Computed values

| Crystal | Space group | Case | Method | Remark | Result |
|---|---|---|---|---|---|
| barium azide (Ba(N3)2) | P21/m | valence-band holes | r2SCAN with spin–orbit coupling | The holes are so heavy that they may hop rather than move in bands, which the calculation assumes | maximum S²σ/τ at 300 K 6.1 ×10¹⁰ W/(m K² s); maximum S²σ/τ at 600 K 11 ×10¹⁰ W/(m K² s); maximum S²σ/τ at 900 K 13 ×10¹⁰ W/(m K² s) |
| Ti8MnAl2 | Immm | - | r²SCAN | - | Al quadrupolar coupling magnitude 2.92 MHz; highest nuclear quadrupole resonance frequency of aluminum 0.809 MHz |
| LaCu2AsN | Cmcm | - | r²SCAN | - | E_f -0.71 eV per atom |
| SrMn6O11 | Cmc21 | - | r2SCAN+U | - | calculated VBM–CBM gap 0.56 eV |
| RbCrSnO4 | Pm | - | r2SCAN+U | - | occupation n_5p per Sn atom 0.9; barycentre of the filled part of the Sn 5p band referenced to the valence band edge E_v -4.24 eV; occupation n_2p per O atom 5.1; barycentre of the filled part of the O 2p band referenced to the valence band edge E_v -2.75 eV |
| Cs4Zr6BBr17 | P-421m | - | r2SCAN+rVV10 | - | conduction-band effective mass 22.00 m_e |
| TlGeSbBr6 | P312 | - | PET-OMAD-S (machine-learned potential) | - | G_VRH 4.96 GPa; Young's modulus E in the Hill approximation 13.46 GPa; stiffness matrix element C11 27.25 GPa; stiffness matrix element C12 17.15 GPa; stiffness matrix element C13 12.04 GPa; stiffness matrix element C33 15.08 GPa |
| BaCuSn2 | Cmcm | - | Eliashberg theory (on r2SCAN's linear response, with PBEsol's spin-orbit correction) | - | r2SCAN electronic specific heat coefficient γ, including any spin-orbit correction 5.46 mJ/(mol K²); anisotropic Eliashberg Tc with the r2SCAN functional (incl. SOC correction, if any) 0.4 K; electron-phonon mass enhancement parameter λ at the r2SCAN level, after any spin-orbit coupling correction 0.45; r2SCAN-based isotropic Migdal–Eliashberg critical temperature corrected for spin-orbit interaction where applicable 0.4 K; London magnetic penetration depth of the defect-free crystal (r2SCAN plus any SOC correction) 61 nm; intrinsic coherence length ξ_0 (r²SCAN, SOC-corrected where applicable) 1589 nm |